r2SCAN run on NbAu (Cmme) finished: permittivity at 633 nm (ε1) = -5.2, permittivity at 633 nm (ε2) = 21
r2SCAN run on Hf2ZrPdCu2Al3 (Amm2) finished: permittivity at 633 nm (ε1) = 2.0, permittivity at 633 nm (ε2) = 20
r2SCAN run on Nb3Ni6Al2 (Im-3m) finished: permittivity at 633 nm (ε1) = -1.9, permittivity at 633 nm (ε2) = 35
r2SCAN run on HfPdAl (P-62m) finished: permittivity at 633 nm (ε1) = 6.2, permittivity at 633 nm (ε2) = 27
r2SCAN run on MgHf5Ru6 (Immm) finished: permittivity at 633 nm (ε1) = 8.0, permittivity at 633 nm (ε2) = 22
r2SCAN run on V2Mo2Al3 (R-3m) finished: permittivity at 633 nm (ε1) = 4.2, permittivity at 633 nm (ε2) = 27
r2SCAN run on TiTaMn (Imma) finished: permittivity at 633 nm (ε1) = -0.25, permittivity at 633 nm (ε2) = 30
r2SCAN run on YRhGe2 (R-3m) finished: permittivity at 633 nm (ε1) = -1.7, permittivity at 633 nm (ε2) = 12
r2SCAN run on Sr2AgGa (P21/m) finished: permittivity at 633 nm (ε1) = -5.0, permittivity at 633 nm (ε2) = 9.7
r2SCAN run on TaRh3Ga2 (P4/mmm) finished: permittivity at 633 nm (ε1) = 2.2, permittivity at 633 nm (ε2) = 24
r2SCAN run on SrBiPtO6 (P312) finished: permittivity at 633 nm (ε1) = 4.6, permittivity at 633 nm (ε2) = 0.52
r2SCAN run on Pt4SnGe (C2/c) finished: permittivity at 633 nm (ε1) = -4.1, permittivity at 633 nm (ε2) = 21